First-principles data

Compound & Space group & Theory & Result \\
\hline
Ru4CoAu4 & I4/mmm, tetragonal & GGA-PBEsol & cell volume (18 atoms) 265.3 Å³ \\
CaMgPd2Ga2 & P-3m1, trigonal & GGA-PBEsol & cell volume (Z = 1) 111.4 Å³ \\
ordered CuCl0.5Br0.5 & P3m1, trigonal & GFN1-xTB (tight binding) & cell volume (12 atoms) 271.4 Å³; volume per atom 22.62 Å³ \\
BiCu4O3 & P-1, triclinic & r²SCAN+rVV10 & cell volume (Z = 10) 1065 Å³ \\
HfAuGa & P-6m2, hexagonal & PET-OMat-S (machine-learned potential) & cell volume (Z = 2) 109.5 Å³ \\
santarosaite (copper(II) metaborate) & - & r2SCAN meta-GGA & cell volume 741.7 Å³; number of atoms in the cell 84; volume per atom 8.830 Å³ \\
Mg3HgTe4 & R3m, rhombohedral & r²SCAN+rVV10 & cell volume (hexagonal axes) 812.4 Å³; number of formula units Z 3 \\
CsTlHg2Sb2 & P-3m1, trigonal & MACE-MPA-0+D3(BJ) (machine-learned potential) & cell volume 202.4 Å³; number of formula units Z 1 \\